PBEsol gives NaAlSiO4 (space group I-4) a unit cell volume of 187.9 Å³ and a number of formula units Z of 2. r²SCAN+rVV10 predicts that KTaN2 (space group I-42d) has a unit cell volume (Z = 4) of 288.8 Å³. r2SCAN predicts that SrZr63 (space group Im-3m) has a unit cell volume of 3000 Å³ and a number of atoms in the cell of 128. PBE gives ordered NaTa0.5Nb0.5O3 (space group R3) a unit cell volume (hexagonal axes, 30 atoms) of 369.0 Å³ and a volume per atom of 12.30 Å³. r2SCAN gives SrMg (space group Pm-3m) a unit cell volume of 73.94 Å³ and a number of formula units Z of 1. r2SCAN gives KPt2Al3 (space group P-3m1) a unit cell volume of 127.0 Å³, a number of formula units Z of 1 and a volume per atom of 21.17 Å³. PET-OMat-S (machine-learned potential) gives Ba2Pd4As2BiSb (space group Cmcm) a unit cell volume of 962.3 Å³ and a number of atoms in the cell of 40. PBEsol gives Zn3S2Se (space group P63mc) a unit cell volume of 242.9 Å³, a number of atoms in the cell of 12 and a volume per atom of 20.24 Å³. PBEsol gives Ni3CuAl2 (space group P4/mmm) a unit cell volume (6 atoms) of 68.34 Å³. r²SCAN+rVV10 gives BiMgO(BO3) (space group Pnma) a unit cell volume of 344.7 Å³ and a number of formula units Z of 4. PET-OMAD-S (machine-learned potential) gives Sc2MoGa3 (space group R-3m) a unit cell volume (hexagonal axes) of 307.9 Å³, a number of formula units Z of 3 and a volume per atom of 17.11 Å³. r²SCAN+rVV10 predicts that Rb2CeSe3 (space group C2/m) has a unit cell volume (Z = 4) of 803.5 Å³. PBE gives SnGe (space group P63/mmc) a unit cell volume of 100.5 Å³, a number of formula units Z of 2 and a volume per atom of 25.12 Å³. PET-OMat-S (machine-learned potential) gives WTi3N4 (space group P3m1) a unit cell volume (Z = 1) of 97.56 Å³ and a volume per atom of 12.20 Å³. optB88-vdW predicts that Pt4Cu (space group I4/mmm) has a unit cell volume (10 atoms) of 150.8 Å³ and a volume per atom of 15.08 Å³. HSEsol gives Hg2Cd3SeS4 (space group I-4m2) a unit cell volume of 508.4 Å³ and a number of formula units Z of 2. r2SCAN gives Sr2NiPt3Si4 (space group P-4m2) a unit cell volume (Z = 1) of 179.0 Å³ and a volume per atom of 17.90 Å³. PET-OMat-S (machine-learned potential) predicts that TaSbO5 (space group Pm) has a unit cell volume (7 atoms) of 98.93 Å³. r²SCAN+rVV10 gives InPbTe (space group R-3m) a unit cell volume (hexagonal axes) of 676.2 Å³ and a number of formula units Z of 6. PET-OMat-S (machine-learned potential) predicts that MgAu2Al (space group Fm-3m) has a unit cell volume (16 atoms) of 273.4 Å³. r²SCAN+rVV10 gives Rb3Tl3GeI8 (space group R-3m) a unit cell volume (hexagonal axes) of 2109 Å³, a number of atoms in the cell of 45 and a volume per atom of 46.86 Å³. HSE06 gives ordered LiSn0.5Ge0.5S2 (space group Cm) a unit cell volume of 345.8 Å³, a number of atoms in the cell of 16 and a volume per atom of 21.61 Å³. PET-OMat-S (machine-learned potential) gives Cs2Na3LiAsP (space group Pm) a unit cell volume of 257.3 Å³ and a number of formula units Z of 1. PBEsol gives KMgBi (space group P4/nmm) a unit cell volume of 198.0 Å³ and a number of atoms in the cell of 6.